tetragonal MgLaInSiO6 [I-4, tetragonal] by MACE-MPA-0 (machine-learned potential) => conventional cell volume 218.0 Å³, number of atoms in the cell 20, volume per atom 10.90 Å³
orthorhombic SnP3 [Pmm2, orthorhombic] by vdW-DF3-opt2 => conventional cell volume 78.02 Å³, number of formula units Z 1
orthorhombic LiBa3RuNb4O15 [Pmc21, orthorhombic] by DFT (r2SCAN) => conventional cell volume (48 atoms) 640.8 Å³, volume per atom 13.35 Å³
Ti3V3MoCo [Fmmm] by DFT (PBEsol) => conventional cell volume 895.9 Å³, number of atoms in the cell 64
trigonal Sn3SSe2 [P-3m1, trigonal] by MACE-MPA-0 (machine-learned potential) => conventional cell volume (Z = 1) 160.9 Å³
glaserite-type K3ScV2O8 by DFT (PBEsol) => conventional cell volume (Z = 1) 211.3 Å³, volume per atom 15.09 Å³
orthorhombic Rb2NiO3 [Cmcm, orthorhombic] by r²SCAN+rVV10 => conventional cell volume 456.2 Å³, number of atoms in the cell 24
RbNaSnGeO5 [P21/c] by r²SCANh => conventional cell volume (Z = 4) 596.2 Å³, volume per atom 16.56 Å³
tetragonal CuZn3Al12 [P4/mmm, tetragonal] by DFT (r2SCAN) => conventional cell volume 246.9 Å³, number of formula units Z 1
orthorhombic Mn3Ga2Al [Cmmm, orthorhombic] by hybrid DFT (HSE06) (remark: doubtful) => conventional cell volume (12 atoms) 193.1 Å³
cubic Zr3Ga [Pm-3m, cubic] by DFT (PBEsol) => conventional cell volume (Z = 1) 79.12 Å³
MnPt7 [Fm-3m] by MACE-MPA-0 (machine-learned potential) (remark: not the ground state) => conventional cell volume 495.7 Å³, number of atoms in the cell 32
orthorhombic Ba3ZnO4 [Cmmm, orthorhombic] by DFT (LDA) => conventional cell volume (16 atoms) 292.6 Å³
rhombohedral PSb [R3m, rhombohedral] by DFT (PBE) => conventional cell volume (hexagonal axes) 145.2 Å³, number of formula units Z 3
orthorhombic Nb5Mn [Cmmm, orthorhombic] by SevenNet-l3i5 (machine-learned potential) => conventional cell volume (12 atoms) 206.4 Å³
CsSnAs3O6 [R3] by DFT (r2SCAN) => conventional cell volume (hexagonal axes) 800.9 Å³, number of atoms in the cell 33
face-centered cubic Li by PET-OMAD-S (machine-learned potential) => conventional cell volume (4 atoms) 80.88 Å³
open-framework Si (Si24) [Cmcm] by Tersoff (force field) => conventional cell volume (24 atoms) 527.6 Å³, volume per atom 21.98 Å³
orthorhombic Re6BeB2 [Pbcn, orthorhombic] by DFT (r2SCAN) => conventional cell volume 419.8 Å³, number of atoms in the cell 36
FeB-type ThSi by PET-OMat (a learned potential that was trained on PBE), at its own relaxed structure and not DFT's => conventional cell volume 194.6 Å³, number of formula units Z 4
monoclinic Nd2Zr3N3 [P21/m, monoclinic] by DFT (r2SCAN) => conventional cell volume (80 atoms) 1398 Å³
tetragonal YBiV2O8 [I-4m2, tetragonal] by DFT (r2SCAN) => conventional cell volume 331.4 Å³, number of formula units Z 2
hexagonal Sc4GeN3 [P63/mmc, hexagonal] by DFT (r2SCAN) => conventional cell volume 213.1 Å³, number of atoms in the cell 16
orthorhombic ScInSe3 [Cmc21, orthorhombic] by HSE06+D3 => conventional cell volume (Z = 4) 485.0 Å³
TiNb2C3 [C2/c] by DFT (r2SCAN) => conventional cell volume (Z = 4) 261.6 Å³
rhombohedral B3AsP2 [R3m, rhombohedral] by DFT (r2SCAN) => conventional cell volume (hexagonal axes, 18 atoms) 221.9 Å³
monoclinic ZrGe2SiO8 [P2/m, monoclinic] by SevenNet-l3i5 (machine-learned potential) => conventional cell volume 121.3 Å³, number of formula units Z 1
orthorhombic Y2Se3 [Pnma, orthorhombic] by r²SCAN+rVV10 => conventional cell volume 486.6 Å³, number of formula units Z 4
cubic Co2RhSn [F-43m, cubic] by DFT (r2SCAN) => conventional cell volume 223.7 Å³, number of formula units Z 4
tetragonal NbAs [I41md, tetragonal] by rSCAN => conventional cell volume 141.4 Å³, number of formula units Z 4, volume per atom 17.68 Å³
Fe4AlGe3 [Im-3m] by DFT (PBEsol) => conventional cell volume (16 atoms) 182.4 Å³
orthorhombic RhP [Pnma, orthorhombic] by DFT (PBEsol) => conventional cell volume 109.0 Å³, number of atoms in the cell 8, volume per atom 13.63 Å³